{"compound": "a-HfO₂–crystalline Mo₃HfC₄ interface, interfacial oxygen 2 nm⁻²", "method": "r2SCAN", "remark": "a learned potential made the glass", "workfunction of the detached gate metal [eV]": 4.938, "rigid work of separation [J m⁻²]": 3.165}
{"compound": "BN on CdI2", "method": "HSE06 with r²SCAN's spin-orbit shift", "calculated bandgap of CdI₂ [eV]": 3.12, "calculated bandgap of BN [eV]": 5.65}
{"compound": "V₂RbO₆H", "space_group": "C2/c, #15", "method": "r²SCAN shifted to the HSE06 gap", "threshold energy for direct absorption of 1 per micrometer [eV]": 4.82, "calculated absorption threshold measured from the band-gap energy [eV]": 0.05, "threshold energy for direct absorption of 10 per micrometer [eV]": 5.04, "α_direct at λ = 589 nm [per μm]": 0.00, "theoretical maximum power conversion efficiency of a 0.5 μm thick solar cell from direct absorption [%]": 0.0}
{"compound": "BaAgCu2Cl6", "space_group": "P-1", "method": "r²SCAN+U+rVV10", "Vzz at the Ag nucleus [×10²¹ V/m²]": -1.81, "η of the EFG at Ag": 0.86, "Vzz at the Ba nucleus [×10²¹ V/m²]": 5.34, "η of the EFG at Ba": 0.97, "abs(CQ) for Ba [MHz]": 30.5, "Ba NQR frequency ν_NQR (highest line) [MHz]": 17.4}
{"compound": "Hf₀.₄₂Si₀.₃₁Zr₀.₂₇O₂ glass", "method": "r2SCAN", "remark": "a learned potential made the glass", "static dielectric constant": 14.027}
{"compound": "CoB₂O₄", "space_group": "C2/c, #15", "system": "temperature: 300 K", "method": "r²SCAN+U", "50% thermal conductivity accumulation frequency at 100 nm grain size [cm⁻¹]": 168, "90% thermal conductivity accumulation frequency at 100 nm grain size [cm⁻¹]": 610}
{"compound": "GaBa₃Sb₃", "space_group": "Pnma, #62", "system": "(010) facet, top layer 2 Ba, then 2 Sb, from the bulk band edges", "method": "HSE06", "surface ionization potential (IP) [eV]": 3.51}
{"compound": "CsTlWCl6", "space_group": "P312", "method": "r²SCAN+U+rVV10", "Vzz at the W nucleus [×10²¹ V/m²]": 30.3, "η of the EFG at W": 0.00, "Vzz at the Cl nucleus [×10²¹ V/m²]": 12.2, "η of the EFG at Cl": 0.31, "abs(CQ) for Cl [MHz]": 24.1, "Cl NQR frequency ν_NQR (highest line) [MHz]": 12.2}
{"compound": "Ba5Al2As6", "space_group": "Pbam", "method": "r²SCAN+rVV10", "mh* along c [mₑ]": 0.29, "hole effective mass along the b axis [mₑ]": 1.7, "hole effective mass along [100] [mₑ]": 17}
{"compound": "Föppl-structure Li₂O₂", "method": "r2SCAN", "rms vibrational amplitude of lithium along a single axis at T = 298 K [angstrom]": 0.106, "rms vibrational amplitude of oxygen along a single axis at T = 298 K [angstrom]": 0.085}
{"compound": "Al₂Se₃", "space_group": "Cc, #9", "system": "Al monovacancy (VAl), site at 0 0.08 0, multiplicity 4, Wyckoff letter a", "method": "r²SCAN+rVV10 with HSE06 band edges", "remark": "further charges may be stable", "full width at half maximum of the emission band at 300 K for hole capture at charge -2 [eV]": 0.51}
{"compound": "C₈H₆N₄", "space_group": "P1̄, #2", "method": "r²SCAN+rVV10", "energy above hull (E_hull) [meV per atom]": 307, "E_coh per atom [eV/atom]": 5.14, "theoretical density [g/cc]": 1.48}
{"compound": "IrK₂CsO₄", "space_group": "I4/mmm, #139", "method": "r2SCAN", "energy above hull (E_hull) [meV per atom]": 55, "E_coh per atom [eV/atom]": 3.94, "theoretical density [g/cc]": 4.90, "E_form (SOC) [eV/atom]": -1.331}
{"compound": "Sr(SH)₂·2H₂O", "space_group": "C2/m, #12", "method": "r²SCAN+rVV10", "electron effective mass along a direction 12° from [001] [mₑ]": 0.36, "me* perpendicular to that axis [mₑ]": 0.46}
{"compound": "ordered AlP₀.₅As₀.₅", "space_group": "Pmn2₁, #31", "system": "(100) facet, t_film = 9.8 Å", "method": "LDA", "calculated Eg^dir [eV]": 1.799}
{"compound": "periclase (MgO)", "system": "interstitial Fe atom (Feᵢ)", "method": "HSE06", "remark": "further charges may be stable", "transition level ε(3+/2+) measured from the VBM [eV]": 1.03, "transition level ε(3+/2+) measured down from the CBM [eV]": 5.51, "transition level ε(2+/+) measured from the VBM [eV]": 3.45, "transition level ε(2+/+) measured down from the CBM [eV]": 3.09, "transition level ε(+/0) measured from the VBM [eV]": 5.47, "donor ionization energy (+/0) [eV]": 1.07}